DFT results

Crystal; Space group; Case; Functional; Result
Sc2Pt3Al intermetallic; #166; -; r²SCAN; "Sc 3d electron count per atom (filled states) 1.8; scandium 3d band centre (filled states only, Fermi level at zero) -2.54 eV; Pt 5d electron count per atom (filled states) 9.0; platinum 5d band centre (filled states only, Fermi level at zero) -4.12 eV; Al 3p electron count per atom (filled states) 2.4; aluminum 3p band centre (filled states only, Fermi level at zero) -4.01 eV"
zinc vanadium oxide (ZnV2O6); #2; conduction-band electrons; HSE06+SOC; "Seebeck coefficient S at T = 600 K and doping concentration 1e+18 cm⁻³ -757 μV K⁻¹; Seebeck coefficient S at T = 600 K and doping concentration 1e+19 cm⁻³ -558 μV K⁻¹; Seebeck coefficient S at T = 600 K and doping concentration 1e+20 cm⁻³ -361 μV K⁻¹; Seebeck coefficient S at T = 600 K and doping concentration 1e+21 cm⁻³ -168 μV K⁻¹"